As2SO2 (C2), +4.5% biaxial strain in the (001) plane, other dimensions held; LMBJ; hole mass (harmonic mean over directions) 1.592 m_e
La2CuPtO6 (C2/m); r2SCAN; energy above hull 15 meV/atom; cohesive energy 5.70 eV/atom; density 8.33 g/cm³; formation energy with spin-orbit coupling -2.262 eV/atom
Nd5Co7BH9 (P4/nmm); r2SCAN; formation energy -0.47 eV/atom
In2Se2.778O0.222 (P61), random solid solution; HSE06; calculated band gap 1.81 eV
Bi4As2S3 (P-3m1); PET-MAD-S 1.6+D3(BJ) (machine-learned potential); elastic constant C44 25.79 GPa; Poisson's ratio (Hill average) 0.279
Ti2Ni2Ga (Immm); r2SCAN; plasma frequency 3.73 eV; rms Fermi velocity 3.00 ×10⁵ m/s; resistivity times mean free path 11.4 ×10⁻¹⁶ Ω m²; lowest plasma frequency 2.82 eV; highest plasma frequency 4.38 eV; resistivity times mean free path along best axis 9.18 ×10⁻¹⁶ Ω m²
YMgPd5Si2 (P4/mmm); r2SCAN; electrons per atom (filled shells, Y 4d) 2.0; band centre from the Fermi level (filled shells, Y 4d) -3.10 eV; electrons per atom (filled shells, Pd 4d) 9.3; band centre from the Fermi level (filled shells, Pd 4d) -3.63 eV; electrons per atom (filled shells, Si 3p) 3.1; band centre from the Fermi level (filled shells, Si 3p) -4.09 eV
Zr4SnSe8 (R-3m); r2SCAN+rVV10; states at the Fermi level per eV per atom of its element (Zr 4d) 0.96; states at the Fermi level per eV per atom of its element (Sn 5s) 0.034; states at the Fermi level per eV per atom of its element (Sn 5p) 0.058; states at the Fermi level per eV per atom of its element (Se 4p) 0.11
Be2PN3 (Cmc21), substitutional O on the N site, on the 8b lattice site at 0.16, 0.17, 0.38; HSE06; transition level above valence band (+1/-1) 4.83 eV; transition level below conduction band (+1/-1) 1.50 eV
rhombohedral CdCl2(0001) on a β-TeO3(0001) substrate, coincidence cell 2; r2SCAN+rVV10; work of separation 0.210 J/m²; shortest distance across 2.83 Å; interface dipole -0.375 eV
Ba2In2O5 (P4/mmm); r2SCAN; highest polar longitudinal frequency 742 cm-1
InCrCl3 (Pm-3m); HSE06; calculated band gap 0.00 eV
Bi3GeS6 (Cmc21); r2SCAN+rVV10; formation energy -0.33 eV/atom
Sr2MgSb2 (Cmc21), Sb vacancy, Wyck. 4a, frac. coords. 0 0.44 0.79; r2SCAN+rVV10 with HSE06 band edges; emission width at 300 K (electron capture at charge +2) 0.31 eV
Pb6S5 (C2/m); HSE06 with spin–orbit coupling; undoped conductivity over relaxation time (best conducting, 300 K) 40 ×10¹⁸ per Ω m s; undoped conductivity over relaxation time (best conducting, 600 K) 52 ×10¹⁸ per Ω m s; undoped conductivity over relaxation time (best conducting, 900 K) 68 ×10¹⁸ per Ω m s; undoped conductivity over relaxation time (second, 300 K) 31 ×10¹⁸ per Ω m s; undoped conductivity over relaxation time (second, 600 K) 37 ×10¹⁸ per Ω m s; undoped conductivity over relaxation time (second, 900 K) 44 ×10¹⁸ per Ω m s
LiVSe2 (R3m); PET-OMAD-S (machine-learned potential); bulk modulus 69 GPa
MnIr6Zn (P4/mmm); r2SCAN; largest spin moment within a sphere 3.22 μB
amorphous Ti0.7Al0.3O1.85 on 4H-SiC; r2SCAN with hybrid band edges (remark: a learned potential made the glass); hole barrier 2.36 eV
ScV5Ru6 (Cmmm); r2SCAN; volume 13.9 Å³/atom
CaRuB4 (Cmmm); r2SCAN; bulk modulus 201 GPa
CsK2Au3Sb2 (R-3m); OFR2 (remark: doubtful); electron effective mass 0.29 m_e
Fr2B12H12 (Fm-3); HSE06; calculated band gap 6.22 eV
CsK2HgBr5 (Immm); r2SCAN+rVV10 shifted to the HSE06 gap; refractive index at 589 nm (along a) 1.95; refractive index at 589 nm (along b) 1.87; refractive index at 589 nm (along c) 1.87
strontium zincate (Pnma), substitutional Li on the Zn site, defect formation energy minimized over growth conditions; r2SCAN with HSE06 band edges (remark: further charges may be stable); formation energy with Fermi level in mid gap -0.13 eV
Sr2Pt2Au (C2/c); r2SCAN; plasma frequency 3.11 eV; rms Fermi velocity 5.78 ×10⁵ m/s; resistivity times mean free path 31.0 ×10⁻¹⁶ Ω m²; lowest plasma frequency 2.59 eV; highest plasma frequency 3.71 eV; resistivity times mean free path along best axis 23.8 ×10⁻¹⁶ Ω m²
barium hydroxide bromide (Pnma), substitutional F on the O site, defect formation energy minimized over growth conditions; r2SCAN with HSE06 band edges; formation energy with Fermi level in mid gap 2.04 eV
Y3Zn4Ga4 (Immm); r2SCAN; mean interband ε2 from 800 to 2500 nm 29
(Ti0.75In0.25)2O3 (R-3c), random solid solution; r2SCAN+U; formation energy -2.81 eV/atom
NiPt2Au (P4mm); r2SCAN; states at the Fermi level per eV per atom of its element (Ni 3d) 1.18; states at the Fermi level per eV per atom of its element (Pt 5d) 0.68; states at the Fermi level per eV per atom of its element (Au 5d) 0.13
interface of GaN with InAlN (6.25% In), strained to In0.0625Ga0.9375N (0001); HSE06 with spin–orbit coupling (remark: this method failed a lab check: barrier for holes); hole barrier from the first layer into the second 0.451 eV
SnGe2Te2Se (Cmc21); r2SCAN+rVV10; calculated layer band gap 1.67 eV; calculated layer least direct gap 1.79 eV; calculated layer band gap with spin-orbit coupling 1.65 eV
Hf4C2Sb (Cmcm); r2SCAN; absorption of a small sphere in water (400 to 700 nm) 14 μm²/μm³; absorption of a small sphere in water (700 to 1350 nm) 5.5 μm²/μm³